Computed values

Q: What does r2SCAN give for YAgIn₆ (Cmmm)?
A: The electric field gradient V_zz at Y is 1.91 ×10²¹ V/m², the yttrium electric field gradient (EFG) asymmetry parameter is 0.80, the electric field gradient V_zz at Ag is 7.34 ×10²¹ V/m² and the silver electric field gradient (EFG) asymmetry parameter is 0.15.

Q: What does r2SCAN give for YAu₂Zn₂Ga₂ (R-3m)?
A: The electric field gradient V_zz at Y is -0.44 ×10²¹ V/m², the yttrium electric field gradient (EFG) asymmetry parameter is 0.00, the electric field gradient V_zz at Zn is 0.23 ×10²¹ V/m², the zinc electric field gradient (EFG) asymmetry parameter is 0.00, the Zn quadrupolar coupling constant C_Q (absolute value) is 0.677 MHz and the position of the highest-frequency peak in the zinc NQR spectrum is 0.203 MHz.